DFT results

DFT (PBEsol) run on tetragonal yttrium iron aluminum carbide (YFe2Al2C) (P4/mmm) finished: unit cell volume (Z = 1) = 80.16 Å³, volume per atom = 13.36 Å³
r2SCAN meta-GGA run on monoclinic S2 Se1 Y2 (C2/c) finished: unit cell volume = 544.1 Å³, number of atoms in the cell = 20, volume per atom = 27.21 Å³
PET-OMat-S (machine-learned potential) run on HfTiB2 (Pmn21) finished: unit cell volume = 94.86 Å³, number of atoms in the cell = 8
DFT-LDA run on orthorhombic Bi1 F1 O1 (Fddd) finished: unit cell volume = 725.8 Å³, number of formula units Z = 16
MACE-MPA-0 (machine-learned potential) run on Yb3LuCo8 (P-4m2) finished: unit cell volume = 179.4 Å³, number of atoms in the cell = 12
optB86b-vdW run on rhombohedral intermetallic Sr2PtCu (R3m) finished: unit cell volume (hexagonal axes, 12 atoms) = 374.2 Å³, volume per atom = 31.18 Å³
r²SCAN+rVV10 run on monoclinic Br2 Cl4 O1 Tc2 (C2/m) finished: unit cell volume = 408.6 Å³, number of formula units Z = 2, volume per atom = 22.70 Å³
r²SCAN+U run on monoclinic Ge3 Ni2 O8 (C2/m) finished: unit cell volume = 265.7 Å³, number of formula units Z = 2, volume per atom = 10.22 Å³
DFT (PBEsol) run on trigonal C2 Si2 Sn1 Ti1 (P3m1) finished: unit cell volume = 84.80 Å³, number of atoms in the cell = 6
r2SCAN meta-GGA run on tetragonal lanthanum manganese silicide (LaMn2Si2) (I4/mmm) finished: unit cell volume = 185.2 Å³, number of atoms in the cell = 10
DFT-LDA run on rhombohedral yttrium indium aluminum sulfide (Y2InAlS6) (R3) finished: unit cell volume (hexagonal axes) = 641.2 Å³, number of formula units Z = 3
r2SCAN meta-GGA run on MnFe3Co2 (P-3m1) finished: unit cell volume (Z = 1) = 70.20 Å³
PET-OMAD-S+D3(BJ) (machine-learned potential) run on orthorhombic indium gallium nitride (In2GaN3) (Imm2) finished: unit cell volume (12 atoms) = 165.3 Å³, volume per atom = 13.77 Å³
OFR2 run on orthorhombic intermetallic Y2LuAu5 (Amm2) finished: unit cell volume (16 atoms) = 339.7 Å³
SevenNet-l3i5 (machine-learned potential) run on SbVO4 (I41/amd) finished: unit cell volume = 338.8 Å³, number of atoms in the cell = 24, volume per atom = 14.12 Å³
SevenNet-0 (machine-learned potential) run on orthorhombic intermetallic LaNi2Pt2Ga6 (Amm2) finished: unit cell volume (22 atoms) = 365.2 Å³
r2SCAN meta-GGA run on Hf2ScN (R3m) finished: unit cell volume (hexagonal axes) = 211.3 Å³, number of atoms in the cell = 12
DFT (PBEsol) run on hexagonal manganese gallium aluminum nitride (Mn4GaAlN2) (P-6m2) finished: unit cell volume (8 atoms) = 83.47 Å³
r²SCAN+U run on tetragonal cobalt gallium rhodium oxide (CoGaRhO4) (P4122) finished: unit cell volume (Z = 4) = 300.4 Å³
r2SCAN meta-GGA run on cubic copper gallium oxide (Cu3GaO6) (Ia-3) finished: unit cell volume = 784.8 Å³, number of formula units Z = 8
r²SCAN+SOC run on SnSi5C6 (P3m1) finished: unit cell volume = 134.8 Å³, number of atoms in the cell = 12
DFT (PBE) run on orthorhombic intermetallic SrCaCu (Pnma) finished: unit cell volume (12 atoms) = 387.4 Å³, volume per atom = 32.28 Å³
r2SCAN meta-GGA run on monoclinic titanium copper oxide (Ti4CuO2) (C2/m) finished: unit cell volume (28 atoms) = 345.5 Å³
r2SCAN meta-GGA run on monoclinic scandium titanium nitride (ScTi2N3) (C2/m) finished: unit cell volume = 240.2 Å³, number of atoms in the cell = 24